DFT results

1. Cs2Ni(PO4)(OH) in P21/m: r2SCAN unit cell volume 342.2 Å³, number of formula units Z 2, volume per atom 17.11 Å³
2. Sc5MgOs4 in P4/m: r2SCAN unit cell volume 174.0 Å³, number of formula units Z 1